Computed values

Compound	Space group	Case	Theory	Remark	Result	measured
InGa6As7	R3, #146	-	HISS	-	theoretical band gap 1.46 eV	-
B2PAs	I-42d	-0.8% uniaxial strain along [001]	r²SCAN	-	volume 12.6 Å³ per atom	-
TaRuRhIn	F-43m, #216	-	r²SCAN	-	mean Bader charge (Ta) 1.38 e; mean Bader charge (Ru) -0.93 e; mean Bader charge (Rh) -0.94 e; mean Bader charge (In) 0.49 e	-
La6BiSb3Te2	C2/m, #12	-	r2SCAN+rVV10	-	plasma frequency 3.31 eV; rms Fermi velocity 6.43 ×10⁵ m/s; resistivity times mean free path 29.5 ×10⁻¹⁶ Ω m²; lowest plasma frequency 3.23 eV; highest plasma frequency 3.35 eV; resistivity times mean free path along best axis 28.5 ×10⁻¹⁶ Ω m²	-
Ca4N2Te	Cmcm, #63	-	r²SCAN	-	nearest neighbours (Ca–N) 2.38 Å; nearest neighbours (Ca–Te) 3.03 Å	-
N2H9InP2O8	Fdd2	-	r²SCAN	-	mean Bader charge (N) -1.21 e; mean Bader charge (H) 0.52 e; mean Bader charge (In) 2.15 e; mean Bader charge (P) 3.88 e; mean Bader charge (O) -1.53 e	-
Ni2PdP	Cmcm, #63	-	r²SCAN	-	shear modulus 67.4 GPa; Young's modulus 182 GPa; Poisson ratio 0.35; density 8.94 g/cm³; hydrostatic bulk modulus 201 GPa; universal anisotropy index 0.52	-
CuSn2As3	Cc, #9	-	r2SCAN, harmonic	-	top of the phonon spectrum by r2SCAN 236 cm⁻¹; lowest phonon among the waves that double the cell (negative if imaginary) by r2SCAN 39 cm⁻¹; ratio of the lowest phonon gap's upper edge to its lower (1 if there is no gap) by r2SCAN 1; root-mean-square displacement of Sn along one axis at 0 K by r2SCAN 0.0394 Å; mean frequency of Sn's vibrations by r2SCAN 129 cm⁻¹; mean force constant of Sn by r2SCAN 150 N/m	-
Cs4KH3F2	Immm, #71	-	r2SCAN+rVV10	-	energy above hull 31 meV/atom; cohesive energy 2.61 eV/atom; density 3.82 g/cm³	-
Zr3Co8Ni	Cm	neutral Zr vacancy (next to 12 Co and 4 Zr), 36-atom cell, from the pure elements	PET-OMat-S (machine-learned potential)	-	defect formation energy 2.61 eV	-
HgIn4P4S	R3m, #160	-	r2SCAN+rVV10 and r2SCAN	-	largest longitudinal e 0.27 C/m²; largest longitudinal d 2.4 pC/N; largest shear d 3.1 pC/N; size of hydrostatic d 1.5 pC/N; largest longitudinal g 20.5 mV m/N; largest thickness coupling k2 0.5 %	-
rock salt barium sulfide	-	Ba_{i} defect, in the growth limit that most favours this defect	r2SCAN+rVV10 with HSE06 band edges	further charges may be stable	formation energy with Fermi level at valence band top (charge +2) -1.86 eV; formation energy with Fermi level at valence band top (charge +1) 1.05 eV	-
TiMo	Imma, #74	-	r²SCAN	-	plasma frequency 5.07 eV; rms Fermi velocity 3.78 ×10⁵ m/s; resistivity times mean free path 7.72 ×10⁻¹⁶ Ω m²; lowest plasma frequency 4.07 eV; highest plasma frequency 6.37 eV; resistivity times mean free path along best axis 4.99 ×10⁻¹⁶ Ω m²	-
ordered Zr0.25Ti1.75C	Pm, #6	neutral V_{C} defect (site 2 of 3), 36 atoms per supercell, pure elements as reference	r²SCAN	-	defect formation energy 3.11 eV	-
CrCo2InC	P4/mmm, #123	-	r²SCAN	-	site moments (Cr) 1.94 μB; site moments (Co) 0.99 μB; site moments (In) -0.07 μB; site moments (C) -0.13 μB	-
Y2Co2Cu	C2/c, #15	-	r²SCAN	-	states at the Fermi level per eV per atom of its element (Y 4d) 0.53; states at the Fermi level per eV per atom of its element (Co 3d) 0.42; states at the Fermi level per eV per atom of its element (Cu 3d) 0.084	-
amorphous ZnO-doped SiO2 (18 mol% ZnO)	-	-	r2SCAN+rVV10	a learned potential made the glass	density 2.58 g/cm³	-
CrNi14Al	P4/mmm, #123	-	r²SCAN	-	states at the Fermi level 0.95 per eV per atom	-
Pd4AuZn3	P4/mmm, #123	-	r²SCAN	metallic, and in good metals electrons carry most of the heat	bulk over shear modulus 3.12; longitudinal sound speed 4.44 km/s; transverse sound speed 2.10 km/s; mean sound speed 2.36 km/s; Debye temperature 288 K; minimum lattice thermal conductivity 0.81 W/(m K)	-
Y4Ni2SnGe4	C2/m, #12	-	r²SCAN	-	plasma frequency 2.30 eV; rms Fermi velocity 3.10 ×10⁵ m/s; resistivity times mean free path 31.4 ×10⁻¹⁶ Ω m²; lowest plasma frequency 1.93 eV; highest plasma frequency 2.61 eV; resistivity times mean free path along best axis 25.0 ×10⁻¹⁶ Ω m²	-
B1 praseodymium arsenide	-	-	AM05	-	lattice constant a 6.005 Å	a = 6.01 Å (NaCl type, 298 K)
Zr3AlC2 MAX phase	P63/mmc	neutral C vacancy, C-rich	r²SCAN	-	defect formation energy 2.93 eV	-
Na3MnV3S8	R-3m	-	r²SCAN	-	energy of formation -1.23 eV per atom	-
Cs2SnF6 (cesium hexafluorostannate)	Fm-3m, #225	-	PBEsol	-	lattice constant a 9.146 Å	-